formula	symmetry	theory	remark	result
Al5PAs3Sb	R3m	r2SCAN	-	unit cell volume (hexagonal axes) 708.5 Å³; number of formula units Z 3
L21 TiRu2Al	-	PBEsol	-	conventional cell volume (Z = 4) 218.8 Å³
SmPaO4	P4/mmm	r2SCAN	-	cell volume V (Z = 1) 80.04 Å³
La2Pd3Zn4In	P-4m2	r2SCAN	-	unit cell volume (10 atoms) 200.7 Å³
MgZr3N	Pmmm	PBEsol	-	cell volume V (5 atoms) 93.03 Å³; volume per atom 18.61 Å³
WC-type MoN	P-6m2	BLYP	-	unit cell volume 21.35 Å³; number of formula units Z 1; volume per atom 10.68 Å³
CoNiRh2	I-4m2	r2SCAN	-	unit cell volume (Z = 2) 101.0 Å³; volume per atom 12.62 Å³
NaCl-type scandium phosphide	-	rev-vdW-DF2	-	unit cell volume 148.0 Å³; number of atoms in the cell 8; volume per atom 18.50 Å³
zinc-blende ZnTe	-	PBEsol	-	cell volume V 223.4 Å³; number of formula units Z 4
Li2CdGeTe4	I-42m	r2SCAN	-	unit cell volume 499.0 Å³; number of formula units Z 2
La3InO6	P2_1/c	r2SCAN	-	cell volume V (20 atoms) 313.2 Å³; volume per atom 15.66 Å³
ZrVFe2Ir2Ga2	P-4m2	MACE-MPA-0 (machine-learned potential)	-	cell volume V 114.0 Å³; number of formula units Z 1
Cu2CdIn2Se5	C222_1	r2SCAN	-	volume of the conventional unit cell (40 atoms) 1015 Å³; volume per atom 25.37 Å³
La4PtZn3	P4/mmm	r2SCAN	-	cell volume 207.8 Å³; number of formula units Z 1
MgYPd5AsP	P4mm	LAK	-	unit-cell volume 155.1 Å³; number of formula units Z 1; volume per atom 17.23 Å³
α-Hg2MoO4	C2/c	PBEsol	-	volume of the unit cell 451.8 Å³; number of atoms in the cell 28
ScHfPd3	C2/m	r2SCAN	-	volume of the conventional unit cell 343.6 Å³; number of atoms in the cell 20
BaHOI	P6_3mc	HSE06	-	unit cell volume 212.6 Å³; number of formula units Z 2
wurtzite indium(III) nitride	-	HSE06+D3	-	cell volume V 60.28 Å³; number of formula units Z 2
YAgSe2	P212121	r2SCAN+D3(BJ)-ATM+SOC	-	cell volume 392.6 Å³; number of atoms in the cell 16; volume per atom 24.54 Å³
La3ScC	Pm-3m	PET-MAD-S 1.6 (machine-learned potential)	-	volume of the unit cell (Z = 1) 146.8 Å³
V6IrCo	Pm-3	PBEsol	-	volume of the unit cell (8 atoms) 101.6 Å³; volume per atom 12.70 Å³
Li19Ga8C48	P-3m1	r2SCAN+rVV10	-	unit-cell volume (Z = 1) 762.0 Å³; volume per atom 10.16 Å³
CaRe8Ru47	P-6m2	r2SCAN	-	unit cell volume 771.7 Å³; number of atoms in the cell 56
Sc2InGa2N5	R-3m	PET-OMat-S (machine-learned potential)	-	unit cell volume (hexagonal axes) 334.4 Å³; number of formula units Z 3
calcium molybdate (CaMoO4)	P2_1/c	LDA	-	unit cell volume (Z = 4) 783.0 Å³; volume per atom 32.63 Å³
Hf2PdZn6	P-3m1	r2SCAN	-	unit cell volume (9 atoms) 141.6 Å³
CrGa	Cmcm	PET-OMat-S (machine-learned potential)	doubtful: it relaxed to a cell whose proportions differ from the given one's by over 8%	unit cell volume 114.0 Å³; number of atoms in the cell 8
TiCO3	P21	r2SCAN+U+rVV10	-	volume of the conventional unit cell 914.4 Å³; number of atoms in the cell 80
LaB6	Pm-3m	PET-OMAD-S (machine-learned potential)	-	unit-cell volume (7 atoms) 72.26 Å³; volume per atom 10.32 Å³
chromium antimonate (CrSbO4)	I4_1md	PBE	-	volume of the unit cell 267.8 Å³; number of atoms in the cell 24; volume per atom 11.16 Å³
NbV5C3	C2/m	r2SCAN	-	cell volume 418.0 Å³; number of atoms in the cell 36